First-principles data

compound  symmetry  method  reflectance (450 nm) [%]  reflectance (550 nm) [%]  reflectance (633 nm) [%]  reflectance (650 nm) [%]
intermetallic Ba2Ag5Zn5  No. 38  r²SCAN  58  65  69  70
yttrium platinum gallium silicide (Y2Pt3GaSi4)  No. 115  r²SCAN  47  44  48  48
lanthanum nickel platinum germanide (La2NiPt6Ge)  No. 12  r²SCAN  56  58  59  59
intermetallic SrPdGa3  No. 63  r²SCAN  49  61  64  63
Ta2Co3Si  P63/mmc  r²SCAN  58  53  53  53
Mg3Rh2PdIn3  P-62m  r²SCAN  43  50  54  55
intermetallic YPt6Ga  No. 123  r²SCAN  59  56  56  56
intermetallic Zr2Pd2Zn3  No. 12  r²SCAN  49  52  55  57
intermetallic SrPtZn  No. 129  r²SCAN  46  61  62  61
intermetallic Zr3Rh2AuAl3  No. 189  r²SCAN  51  58  56  58
yttrium selenide (Y6Se5)  No. 12  r²SCAN+rVV10  36  56  66  67
Au3InSn3  R-3  r²SCAN  73  76  75  76
intermetallic NdRhIn  No. 189  r²SCAN  57  52  49  48
La3Ta2As2N4  I4/mmm  r²SCAN  37  39  42  43
Ag8Au2Sn  C2/m  r²SCAN  66  79  83  84
hafnium tantalum niobium carbide (HfTaNb2C4)  No. 10  r²SCAN  31  35  48  50
ScAg2Zn6  Immm  r²SCAN  63  66  66  66
intermetallic Ba2CaLa  No. 99  r²SCAN  52  57  56  56
Ru3AlGe2  P4/mmm  r²SCAN  49  43  37  35
Ca3Pd4P4  Pmmm  r²SCAN  36  35  41  43
CaPt2In7  I4/mmm  r²SCAN  62  66  70  69
HfZrTi  P-6m2  r²SCAN  56  59  57  57
intermetallic Ir3Ga  No. 139  r²SCAN  59  63  62  62
intermetallic Sr3Ga4Sn4  No. 71  r²SCAN  54  51  49  48